Simulation summary

Crystal & Symmetry & Method & Edge wavenumber ratio ν$_{high}$/ν$_{low}$ for the first gap in the r2SCAN lattice vibration spectrum (1 in the absence of a gap) & Phonon zero-point energy computed with the r2SCAN functional [meV atom⁻¹] & Harmonic vibrational entropy at 298 K from r2SCAN [J/(mol K)] \\
\hline
YAl2 & Fd-3m & r2SCAN, harmonic & 1.07 & 38.9 & 82.2 \\
TaMo4 & I4/mmm & r2SCAN, harmonic & 1 & 35.8 & 143.5 \\
hafnium zinc oxide (Hf$_{3}$ZnO) & #63 & r2SCAN+rVV10, harmonic & 1.06 & 35.3 & 162.5 \\
stannite Cu$_{2}$CdSiTe$_{4}$ & #121 & r2SCAN+rVV10, harmonic & 1.8 & 26.2 & 322.4 \\
TaAsO$_{5}$ & #5 & r2SCAN, harmonic & 1.09 & 75.7 & 134.4 \\
intermetallic ScMgAl$_{2}$ & #123 & r2SCAN+rVV10, harmonic & 1 & 43.0 & 98.0 \\
strontium aluminum nitride (Sr$_{3}$Al$_{3}$N$_{5}$) & #2 & r2SCAN, harmonic & 1 & 70.0 & 210 \\
sodium lithium beryllium fluoride (Na$_{3}$LiBe$_{2}$F$_{8}$) & #15 & r2SCAN, harmonic & 1.05 & 62.5 & 316 \\
Mg$_{3}$B$_{4}$O & #166 & r2SCAN+rVV10, harmonic & 1 & 86.3 & 96.8 \\
Ca$_{3}$TeO$_{6}$ & #206 & r2SCAN, harmonic & 1.03 & 65.9 & 179 \\
HgIn$_{2}$GeAs$_{4}$ & #121 & r2SCAN+rVV10, harmonic & 1.07 & 27.5 & 313.6 \\
SrBC2 & P2_1/c, no. 14 & r2SCAN+rVV10, harmonic & 1.04 & 96.7 & 72.4 \\
hafnium telluride (HfTe$_{4}$) & #124 & r2SCAN, harmonic & 1 & 19.5 & 222.0 \\
LaCuSi & P63/mmc & r2SCAN, harmonic & 1.17 & 29.7 & 105.3 \\
beryllium telluride (BeTe) & #216 & r2SCAN, harmonic & 2.56 & 52.0 & 52.6 \\
magnesium nickel oxide (Mg$_{6}$NiO$_{8}$) & #225 & r2SCAN, harmonic & 1 & 77.7 & 195 \\
Be$_{2}$PoTe & #33 & r2SCAN, harmonic & 2.7 & 48.9 & 114.8 \\
Ca$_{4}$ZrTi$_{3}$Ge$_{4}$O$_{20}$ & #2 & r2SCAN, harmonic & 1.04 & 70.0 & 598 \\
potassium barium oxide (K$_{2}$BaO$_{2}$) & #164 & r2SCAN, harmonic & 1 & 31.1 & 177.5 \\
HgGa$_{4}$As$_{4}$Se & #160 & r2SCAN+rVV10, harmonic & 1 & 30.9 & 361 \\
alpha-AgGaO$_{2}$ & #166 & r2SCAN, harmonic & 1.03 & 60.4 & 88.0 \\
scandium indium sulfide (Sc$_{2}$InS) & #194 & r2SCAN, harmonic & 1.32 & 36.8 & 127.2 \\
niobium nickel boride (NbNiB$_{2}$) & #62 & r2SCAN, harmonic & 1.34 & 75.1 & 64.0 \\
AgZn2InS4 & I-42m & r2SCAN, harmonic & 1.38 & 35.6 & 266.4 \\